DFT results

DFT-r2SCAN predicts that LaAg2Zn (space group Cmcm, #63) has a spectral width of the hyperbolic regime of 0.00 eV and an avg. Im ε_inter for λ from 800 to 2500 nm of 41.

DFT-r2SCAN predicts that Ba2AlIr3O12 (space group R-3m, #166) has a Ba-site Vzz of -3.39 ×10²¹ V/m², an asymmetry parameter of the electric field gradient at Ba of 0.44, a Ba quadrupolar coupling constant CQ (absolute value) of 19.3 MHz, a max. NQR freq. (Ba) of 9.97 MHz and an Al-site Vzz of -0.08 ×10²¹ V/m².

DFT-HSE06 gives ZnFe3(P2O7)2 (space group P21/c) a maximum magnitude of the atomic-sphere moment μ(Fe) of 3.45 Bohr magnetons.

DFT-PBEsol predicts that AuAsF4 (space group Pmn21, #31) (constrained to the AgAsF4 lattice) (remark: doubtful) has a directional harmonic mean hole mass ⟨1/mh*⟩⁻¹ of 2.204 m0.

DFT-r2SCAN predicts that Y2MnAg (space group P4/mmm, #123) has a DOS at EF of 0.79 per eV per atom.

DFT-r2SCAN gives the (001) surface plane of KTi2H2F11 (space group P-1, #2) (top layer F, then K) a surface energy σ of 0.11 J/m^2.

DFT-HSE06 predicts that Bi12O17(CO3) (space group R3, #146) has a computed Eg (direct) of 3.81 eV, a ρ_calc of 8.70 g/cm³ and an E_compound − E_competing phases of 11 meV per atom.

DFT-HSE06 gives the carbon interstitial in amorphous AlN (averaged over sites) (remark: this method missed its lab check in oxides; a learned potential made the glass; only 2 of 6 sites gave a value) a vertical (Franck–Condon) 0 → -1 transition level above the VBM of 3.76 eV and a vertical defect level below Ec, charge state 0 to -1 of -0.22 eV.

DFT-r2SCAN predicts that PaON (space group Pnma, #62) has an a-axis electron effective mass of 1.3 m0, an electron effective mass along c of 1.7 m0 and an electron m* (∥ b) of 2.6 m0.

DFT-r2SCAN gives Hf3Al (space group P63/mmc, #194) (remark: metallic, and in good metals electrons carry most of the heat) a K/μ of 1.85, a longitudinal speed of sound of 4.11 km/s, a transverse wave speed cT of 2.30 km/s, a Debye-averaged speed of sound of 2.56 km/s, a θD of 280 K and an amorphous limit of the lattice thermal conductivity of 0.65 W m-1 K-1.

DFT-PBEsol gives Hf5Al4 (space group P63/mcm, #193) a formation energy per atom of -0.33 eV per atom.

r2SCAN+D4 predicts that As substituting for S in a sheet of Ga2SeS (1 in 8) has a cell spin magnetic moment of 1 Bohr magnetons and a largest atomic spin magnetic moment of 0.283 Bohr magnetons.